r²SCAN shifted to the HSE06 gap gives MgPo(BO3)2 (space group R-3) a refractive index at 589 nm (across c) of 2.09 and a refractive index at 589 nm (along c) of 1.98.

r²SCAN with HSE06 band edges predicts that Mg on Ga's site in MgGaF5 (space group C2221) (remark: further charges may be stable) has an emission width at 300 K (electron capture at charge 0) of 0.84 eV.

r²SCAN+rVV10 gives a-SiAlBOxNy (Si:Al:B = 70:24:6, O:N = 32:68) (remark: a learned potential made the glass; this method failed its lab check; its conductivities tend to be low) a Allen-Feldman thermal conductivity (600 K) of 1.67 W/(m K).

r²SCAN+rVV10 with HSE06 band edges predicts that CrB-type NiB(010)/cubic Hg₃S₂Cl₂(100) (remark: this method failed a lab check: a barrier's change between two metals on one substrate) has an electron barrier of 0.74 eV and a hole barrier of 2.34 eV.